| Formula | Space group | Functional | Result |
|---|---|---|---|
| hexagonal CoAl2Si | P6_3/mmc, #194 | WC | volume of the unit cell 106.1 Å³; number of atoms in the cell 8 |
| trigonal ZnS | P3m1, #156 | PET-OMat-S+D3(BJ) (machine-learned potential) | volume of the unit cell 311.5 Å³; number of atoms in the cell 16 |
| monoclinic NaLiAl2O4 | C2/m, #12 | SevenNet-l3i5+D3(BJ) (machine-learned potential) | volume of the unit cell (16 atoms) 141.1 Å³; volume per atom 8.817 Å³ |
| rhombohedral BaAu2In | R-3m, #166 | DFT-r2SCAN | volume of the unit cell (hexagonal axes) 334.0 Å³; number of formula units Z 3 |
| tetragonal Sr4NiPtZn2N2 | I4/mmm, #139 | MS-B86bl | volume of the unit cell 449.2 Å³; number of atoms in the cell 20 |
| monoclinic MgB2O4 | C2/c, #15 | DFT-r2SCAN | volume of the unit cell (28 atoms) 219.0 Å³; volume per atom 7.823 Å³ |
| orthorhombic CaPdAuSi2 | F222, #22 | PET-MAD-S 1.6 (machine-learned potential) | volume of the unit cell (Z = 4) 360.5 Å³ |
| trigonal Li3LuF6 | P-31c, #163 | DFT-r2SCAN | volume of the unit cell (20 atoms) 212.8 Å³ |
| cubic CaSiO3 perovskite | - | r2SCAN+D3(BJ)-ATM | volume of the unit cell 45.23 Å³; number of formula units Z 1 |
| hexagonal YNiAl | P-62m, #189 | DFT-r2SCAN | volume of the unit cell 162.2 Å³; number of formula units Z 3 |
| cubic Pb2TiMoO6 | Fm-3m, #225 | DFT-PBE | volume of the unit cell (Z = 4) 511.6 Å³ |
| trigonal Mg3Pb3Se5Te | P3m1, #156 | DFT-PBEsol | volume of the unit cell 387.7 Å³; number of formula units Z 1 |
| Zn2GeON2 | I-4m2 | DFT-r2SCAN | volume of the unit cell (12 atoms) 137.2 Å³ |
| trigonal PdAuCuSn2 | P3m1, #156 | DFT-PBEsol | volume of the unit cell 92.51 Å³; number of formula units Z 1 |
| Mg3HgO4 | Pmmm | r2SCAN-L | volume of the unit cell 87.00 Å³; number of atoms in the cell 8; volume per atom 10.87 Å³ |
| hexagonal MoP | P-6m2, #187 | PET-OMat-S (machine-learned potential) | volume of the unit cell 28.99 Å³; number of atoms in the cell 2; volume per atom 14.49 Å³ |
| orthorhombic ReTeMoO9 | Amm2, #38 | SevenNet-l3i5 (machine-learned potential) | volume of the unit cell (24 atoms) 378.5 Å³ |
| α-BeCl2 | Ibam | PET-OMat-S+D3(BJ) (machine-learned potential) | volume of the unit cell 262.5 Å³; number of atoms in the cell 12; volume per atom 21.88 Å³ |
| Cs2BaCd2Te4 | C2/m | DFT-PBEsol | volume of the unit cell (Z = 2) 721.5 Å³ |
| rhombohedral Cd4SSeTe2 | R3m, #160 | MACE-MPA-0 (machine-learned potential) | volume of the unit cell (hexagonal axes) 779.3 Å³; number of atoms in the cell 24 |
| 3C-SiC | - | rSCAN | volume of the unit cell 82.65 Å³; number of atoms in the cell 8; volume per atom 10.33 Å³ |
| orthorhombic Cs5Am2S4ICl8 | Immm, #71 | r2SCAN+rVV10 | volume of the unit cell 1342 Å³; number of atoms in the cell 40 |
| rhombohedral K7Th6F31 | R3, #146 | DFT-r2SCAN | volume of the unit cell (hexagonal axes, Z = 3) 2134 Å³ |
| IrB | Cmcm | MACE-MPA-0 (machine-learned potential) | volume of the unit cell 90.29 Å³; number of atoms in the cell 8; volume per atom 11.29 Å³ |